Simulation summary

According to r2SCAN, the (100) face of digallium pentatelluride (I4/m, No. 87) (remark: on (100), C next to Ga, H to Te) has a ΔE‡_diss(CH$_4$*, r²SCAN) of 2.61 eV, a kinetic barrier to dissociative adsorption of CH$_4$ gas with the r2SCAN meta-GGA of 2.516 eV, an energy of dissociatively adsorbed CH$_4$ with adjacent fragments, using the r²SCAN functional of 2.02 eV and a r2SCAN TS energy for CH$_4$ dissociation relative to the gas-phase molecule and clean surface of 2.52 eV.